Simulation summary

| Crystal | Space group | Method | Result |
|---|---|---|---|
| YSc5 | R32, no. 155 | DFT-r2SCAN | energy above hull 28 meV/atom; cohesive energy 4.02 eV/atom; states at Fermi level 0.84 per eV per atom; unenhanced Sommerfeld coefficient 11.88 mJ/(mol K²); density 3.29 g/cm³ |
| LiCuPdF6 | P42nm, no. 102 | DFT-r2SCAN | energy above hull 20 meV/atom; cohesive energy 3.62 eV/atom; states at Fermi level 0.16 per eV per atom; unenhanced Sommerfeld coefficient 3.33 mJ/(mol K²); density 4.69 g/cm³ |
| AuHg3Br | R-3m, no. 166 | r2SCAN+rVV10 | energy above hull 75 meV/atom; cohesive energy 1.63 eV/atom; states at Fermi level 0.16 per eV per atom; unenhanced Sommerfeld coefficient 1.90 mJ/(mol K²); density 10.51 g/cm³; formation energy with spin-orbit coupling -0.125 eV/atom |
| BaGd2CrO5 | Immm, no. 71 | r2SCAN+U | energy above hull 102 meV/atom; states at Fermi level 0.15 per eV per atom; unenhanced Sommerfeld coefficient 3.06 mJ/(mol K²); density 7.74 g/cm³ |